Q: What does r²SCAN give for Li3GaSiO5 (space group Pna21) (at 300 K)?
A: The frequency below which heat is carried in 100 nm grains (50%) is 94 cm-1 and the frequency below which heat is carried in 100 nm grains (90%) is 218 cm-1.

Q: What does r²SCAN give for BaCaLi2P2 (space group P-3m1, trigonal) (temperature: 300 K)?
A: The frequency below which heat is carried in 100 nm grains (50%) is 59 cm-1 and the frequency below which heat is carried in 100 nm grains (90%) is 216 cm-1.

Task: estimate the r²SCAN result for BeP2Si (space group I-42d, tetragonal) (temperature: 300 K).
Answer: frequency below which heat is carried in 100 nm grains (50%) 164 cm-1 and frequency below which heat is carried in 100 nm grains (90%) 257 cm-1

Task: estimate the r2SCAN+rVV10 result for BaCaMgSb2 (space group Cmc21, orthorhombic) (temperature: 600 K).
Answer: frequency below which heat is carried in 100 nm grains (50%) 48 cm-1 and frequency below which heat is carried in 100 nm grains (90%) 101 cm-1

Task: estimate the r2SCAN+rVV10 result for KPPdS4 (space group P42/mnm, tetragonal) (temperature: 300 K).
Answer: frequency below which heat is carried in 100 nm grains (50%) 80 cm-1 and frequency below which heat is carried in 100 nm grains (90%) 237 cm-1

Q: What does r2SCAN+rVV10 give for Cu2MnAlTe4 (space group I-42m) (at 300 K)?
A: The frequency below which heat is carried in 100 nm grains (50%) is 41 cm-1 and the frequency below which heat is carried in 100 nm grains (90%) is 91 cm-1.

Q: What does r²SCAN give for Ag3GeP7 (space group P21/m, monoclinic) (temperature: 600 K)?
A: The frequency below which heat is carried in 100 nm grains (50%) is 40 cm-1 and the frequency below which heat is carried in 100 nm grains (90%) is 123 cm-1.

Q: What does r²SCAN give for GaO4ScZn (space group R3m, rhombohedral) (temperature: 300 K)?
A: The frequency below which heat is carried in 100 nm grains (50%) is 117 cm-1 and the frequency below which heat is carried in 100 nm grains (90%) is 253 cm-1.

Task: estimate the r²SCAN result for AlBiCo2Nb2 (space group I-42d, tetragonal) (temperature: 300 K).
Answer: frequency below which heat is carried in 100 nm grains (50%) 80 cm-1 and frequency below which heat is carried in 100 nm grains (90%) 173 cm-1

Task: estimate the r²SCAN result for NdPS (space group Pnma) (at 300 K).
Answer: frequency below which heat is carried in 100 nm grains (50%) 76 cm-1 and frequency below which heat is carried in 100 nm grains (90%) 156 cm-1

Task: estimate the r²SCAN result for Ga2P4Sr3 (space group C2/c, monoclinic) (temperature: 600 K).
Answer: frequency below which heat is carried in 100 nm grains (50%) 47 cm-1 and frequency below which heat is carried in 100 nm grains (90%) 132 cm-1

Task: estimate the r2SCAN+rVV10 result for Rb3BP2 (space group C2/c) (at 300 K).
Answer: frequency below which heat is carried in 100 nm grains (50%) 30 cm-1 and frequency below which heat is carried in 100 nm grains (90%) 74 cm-1

Q: What does r2SCAN+U give for DyNaNiO6W (space group P21, monoclinic) (temperature: 300 K)?
A: The frequency below which heat is carried in 100 nm grains (50%) is 61 cm-1 and the frequency below which heat is carried in 100 nm grains (90%) is 187 cm-1.

Q: What does r²SCAN give for Ba2O6RhZn (space group Fm-3m, cubic) (temperature: 600 K)?
A: The frequency below which heat is carried in 100 nm grains (50%) is 81 cm-1 and the frequency below which heat is carried in 100 nm grains (90%) is 428 cm-1.

Q: What does r2SCAN+U give for double perovskite MnNd2NiO6 (temperature: 300 K)?
A: The frequency below which heat is carried in 100 nm grains (50%) is 71 cm-1 and the frequency below which heat is carried in 100 nm grains (90%) is 240 cm-1.

Q: What does r²SCAN give for As4Hf2Ni4Zr (space group Pm, monoclinic) (temperature: 600 K)?
A: The frequency below which heat is carried in 100 nm grains (50%) is 57 cm-1 and the frequency below which heat is carried in 100 nm grains (90%) is 109 cm-1.